Simulation summary

formula & space group & functional & remark & result \\
\hline
tetragonal NbTa2C3 & No. 139 & PBEsol & - & conventional cell volume 131.8 Å³; number of formula units Z 2; volume per atom 10.98 Å³ \\
cubic MoFe3 & No. 223 & LAK & doubtful & conventional cell volume (8 atoms) 109.3 Å³ \\
trigonal Cd2Cu2Ba3As4 & No. 164 & r2SCAN & - & conventional cell volume (Z = 1) 288.9 Å³ \\
CaYCdIn & F-43m & PBEsol & - & conventional cell volume (Z = 4) 415.7 Å³ \\
orthorhombic Ga7P7H3Cl3 & No. 31 & r²SCAN+rVV10 & - & conventional cell volume (Z = 2) 788.8 Å³ \\
tetragonal GeSi2 & No. 141 & PBEsol & - & conventional cell volume 250.0 Å³; number of atoms in the cell 12 \\
PbPaF6 & Fm-3m & r2SCAN & - & conventional cell volume (32 atoms) 808.6 Å³ \\
tetragonal CdSiN2 & No. 122 & WC & - & conventional cell volume 188.0 Å³; number of formula units Z 4; volume per atom 11.75 Å³ \\
ScNbAs2 & P-6m2 & SevenNet-0+D3(BJ) (machine-learned potential) & - & conventional cell volume (8 atoms) 148.6 Å³ \\
monoclinic GaB3N4 & No. 6 & LDA & - & conventional cell volume (8 atoms) 60.67 Å³ \\
orthorhombic InZnYSe3 & No. 63 & r²SCAN+rVV10 & - & conventional cell volume 627.4 Å³; number of formula units Z 4 \\
AlB2-type YB2 & No. 191 & r2SCAN & - & conventional cell volume (Z = 1) 36.44 Å³ \\
tetragonal TiAlPbLaO6 & No. 131 & PET-MAD-S 1.6 (machine-learned potential) & - & conventional cell volume (20 atoms) 229.7 Å³ \\
HgCd3S4 & P-4m2 & PBEsol & - & conventional cell volume 199.9 Å³; number of formula units Z 1 \\
cubic BiSc & No. 221 & rSCAN & - & conventional cell volume (2 atoms) 51.24 Å³; volume per atom 25.62 Å³ \\
orthorhombic Y4GePTe2 & No. 65 & PBEsol & - & conventional cell volume (Z = 2) 410.8 Å³ \\